With HISS, we obtain for Ta6W5Ru [Immm, #71] a cell volume V (24 atoms) of 395.8 Å³.
With r2SCAN+D3(BJ)-ATM, we obtain for MgY3C [Pm-3m, #221] a cell volume V of 123.2 Å³ and a number of formula units Z of 1.
Calculations on Mn6FeCoNi4 [I4/mmm, #139] with PBEsol yield a unit cell volume (Z = 2) of 276.1 Å³.
With r²SCAN, we obtain for HgBeZn2S4 [R3m] a volume of the unit cell (hexagonal axes, 24 atoms) of 471.8 Å³.
Calculations on rock-salt MgSe [Fm-3m] with PBEsol yield a unit cell volume (Z = 4) of 161.7 Å³ and a volume per atom of 20.21 Å³.
Calculations on BaCd3O4 [Cmmm, #65] with PET-OMat-S (machine-learned potential) yield a volume of the unit cell of 303.0 Å³, a number of atoms in the cell of 16 and a volume per atom of 18.94 Å³.
Calculations on ScIr2Co [P4/mmm, #123] with vdW-DF2 yield a unit cell volume of 62.50 Å³, a number of atoms in the cell of 4 and a volume per atom of 15.62 Å³.
Calculations on PrRhBr [P-3m1, #164] with r2SCAN+D4 yield a unit cell volume of 169.7 Å³, a number of atoms in the cell of 6 and a volume per atom of 28.28 Å³.